We ran r2SCAN+D4 on the gallium chloride GaCl [#225] and found that its ρ is 3.19 g cm⁻³ and its decomposition energy ΔE$_d$ (compound minus competing phases) is 219 meV per atom. We ran r²SCAN on the K-Sn-Bi compound KSnBi [#160] and found that its ρ is 5.22 g cm⁻³, its decomposition energy ΔE$_d$ (compound minus competing phases) is -25 meV per atom and its atomization energy per atom is 2.49 eV atom⁻¹. We ran r²SCAN on Zn2GaAl2 [C2/m] (remark: elastically unstable) and found that its ρ is 5.18 g cm⁻³. We ran r2SCAN+rVV10 on amorphous magnesium aluminum silicon oxide (Mg$_{0.36}$Al$_{0.33}$Si$_{0.31}$O$_{1.475}$) (remark: a learned potential made the glass) and found that its mass density is 2.89 g cm⁻³. We ran r2SCAN+rVV10 on a-Te-Ge-Sb (39 at.% Ge and 10 at.% Sb, balance Te) (remark: a learned potential made the glass) and found that its mass density is 5.625 g cm⁻³, its modulus of elasticity in tension is 26.565 GPa, its ⟨CN⟩ is 2.913, its mean bond length is 2.762 Å and its ΔE$_{form}$ is 0.053 eV atom⁻¹. When the rubidium sodium yttrium iodide RbNa$_2$YI$_6$ [#146] is calculated with r2SCAN+rVV10, the ρ is 3.94 g cm⁻³, the decomposition energy ΔE$_d$ (compound minus competing phases) is 38 meV per atom and the atomization energy per atom is 3.17 eV atom⁻¹. We ran r2SCAN+rVV10 on amorphous aluminum lanthanum niobium oxide (Al$_{0.61}$La$_{0.27}$Nb$_{0.12}$O$_{1.62}$) (remark: a learned potential made the glass) and found that its mass density is 4.52 g cm⁻³. When alpha-AlF$_3$ is calculated with r²SCAN, the ρ is 3.24 g cm⁻³, the decomposition energy ΔE$_d$ (compound minus competing phases) is -3833 meV per atom and the atomization energy per atom is 5.43 eV atom⁻¹. In experiments on it, the density is 3.1 g/cm³ (trigonal) and the cohesive energy is 5.35 eV per atom (heats of formation). We ran r²SCAN on corundum-type Ir$_2$O$_3$ and found that its ρ is 13.06 g cm⁻³, its decomposition energy ΔE$_d$ (compound minus competing phases) is 373 meV per atom and its atomization energy per atom is 5.01 eV atom⁻¹. When the neodymium oxide Nd$_2$O$_3$ [#164] is calculated with r²SCAN, the ρ is 7.21 g cm⁻³ and the decomposition energy ΔE$_d$ (compound minus competing phases) is 6 meV per atom. In experiments on it, the density is 7.24 g/cm³ (293 K). When the calcium aluminum germanide Ca$_3$Al$_2$Ge$_2$ [#71] is calculated with r²SCAN, the ρ is 3.05 g cm⁻³, the decomposition energy ΔE$_d$ (compound minus competing phases) is -12 meV per atom, the atomization energy per atom is 3.64 eV atom⁻¹ and the total DOS at the Fermi energy is 0.25 per eV per atom. When TiCo$_2$CuAlGa [#38] is calculated with r²SCAN, the ρ is 7.302 g cm⁻³ and the mean nearest-neighbour distance is 2.480 Å. We ran r2SCAN+rVV10 on a-Sb-Se-Ge-Te (24 at.% Se, 21 at.% Ge and 11 at.% Te, balance Sb) (remark: a learned potential made the glass) and found that its mass density is 5.598 g cm⁻³, its modulus of elasticity in tension is 29.182 GPa, its ⟨CN⟩ is 2.940, its mean bond length is 2.699 Å and its ΔE$_{form}$ is -0.003 eV atom⁻¹. We ran r2SCAN+rVV10 on amorphous La65Al35 oxide (remark: a learned potential made the glass) and found that its mass density is 5.39 g cm⁻³. We ran r2SCAN+rVV10 on SiSe [Pnma] and found that its ρ is 4.06 g cm⁻³, its decomposition energy ΔE$_d$ (compound minus competing phases) is 404 meV per atom and its atomization energy per atom is 3.73 eV atom⁻¹. We ran r2SCAN+rVV10 on PbZn(BO$_3$)$_2$ [#13] and found that its ρ is 6.41 g cm⁻³, its decomposition energy ΔE$_d$ (compound minus competing phases) is 24 meV per atom and its atomization energy per atom is 5.42 eV atom⁻¹.